DFT results

Compound, Symmetry, Theory, Result
Y3Ni7Al2, R-3m, r²SCAN, C11 217 GPa; C12 83.4 GPa; C13 86.3 GPa; C33 237 GPa; C44 57.0 GPa; C14 12.1 GPa
Co₂PtSe₄, "Fd-3m, #227", r²SCAN, EFG tensor eigenvalue Vzz for Co -1.77 ×10²¹ V/m²; electric field gradient asymmetry η at the cobalt nucleus 0.00; magnitude of CQ(Co) 18.0 MHz; highest Co NQR frequency 3.86 MHz; EFG tensor eigenvalue Vzz for Pt 0.00 ×10²¹ V/m²; EFG tensor eigenvalue Vzz for Se 10.1 ×10²¹ V/m²